Calculated properties

Crystal, Space group, Functional, Result
Ba4Se3Te, I4/mmm, r2SCAN+rVV10, energy above the ground-state hull 23 meV per atom; cohesion energy 4.74 eV per atom; ρ_calc 5.00 g/cm^3; formation enthalpy with spin-orbit coupling -2.300 eV per atom
Ba8Bi5F, I-4, r2SCAN+rVV10, energy above the ground-state hull 99 meV per atom; cohesion energy 3.67 eV per atom; ρ_calc 6.24 g/cm^3; formation enthalpy with spin-orbit coupling -1.412 eV per atom
Cl3PTl, P-1, r2SCAN+rVV10, energy above the ground-state hull 83 meV per atom; cohesion energy 2.84 eV per atom; ρ_calc 3.61 g/cm^3; formation enthalpy with spin-orbit coupling -0.836 eV per atom
BaLa2O4, C2/c, DFT-r2SCAN, energy above the ground-state hull 68 meV per atom; cohesion energy 6.40 eV per atom; ρ_calc 5.71 g/cm^3
Ac2LiO6Ru, C2/m, DFT-r2SCAN, energy above the ground-state hull 0.0 meV per atom; cohesion energy 5.92 eV per atom; ρ_calc 8.64 g/cm^3; formation enthalpy with spin-orbit coupling -2.715 eV per atom
O24P6Sn3W, R3, DFT-r2SCAN, energy above the ground-state hull 5 meV per atom; cohesion energy 5.37 eV per atom; ρ_calc 3.93 g/cm^3; formation enthalpy with spin-orbit coupling -2.238 eV per atom
BeSe2Zn, Pna2_1, DFT-r2SCAN, energy above the ground-state hull 13 meV per atom; cohesion energy 3.46 eV per atom; ρ_calc 4.88 g/cm^3
(H3O)Na3(UO2)2(SeO3)4·H2O, P-1, r2SCAN+rVV10, energy above the ground-state hull 0.0 meV per atom; cohesion energy 4.52 eV per atom; ρ_calc 4.53 g/cm^3; formation enthalpy with spin-orbit coupling -1.737 eV per atom